monoclinic La₂Ge₂Si (C2/m, no. 12) by DFT (r2SCAN) -> bare conduction-electron plasma energy E_p 3.09 eV, minimum Drude plasma frequency over polarization directions 2.10 eV, lowest bulk plasmon energy 13.72 eV, opaque-surface solar absorptance α_sol 46 %, T_lum (film thickness 10 nm) 26 %, width of the hyperbolic region 0.00 eV
hexagonal Ba₃Al₅ (P6₃/mmc, no. 194) by DFT (r2SCAN) -> bare conduction-electron plasma energy E_p 2.51 eV, minimum Drude plasma frequency over polarization directions 2.37 eV, lowest bulk plasmon energy 10.35 eV, opaque-surface solar absorptance α_sol 46 %, T_lum (film thickness 10 nm) 25 %, width of the hyperbolic region 0.00 eV
hexagonal GaVS₂ (P6̄m2, no. 187) by DFT (r2SCAN) -> bare conduction-electron plasma energy E_p 2.81 eV, minimum Drude plasma frequency over polarization directions 2.40 eV, lowest bulk plasmon energy 3.10 eV, width of the transparent region above the plasmon frequency 0.00 eV, opaque-surface solar absorptance α_sol 48 %, T_lum (film thickness 10 nm) 26 %
orthorhombic YNi₅B₂ (Immm, no. 71) by DFT (r2SCAN) -> bare conduction-electron plasma energy E_p 4.32 eV, minimum Drude plasma frequency over polarization directions 3.33 eV, lowest bulk plasmon energy 17.88 eV, −ε_1/ε_2 at 633 nm 0.40, opaque-surface solar absorptance α_sol 36 %, T_lum (film thickness 10 nm) 22 %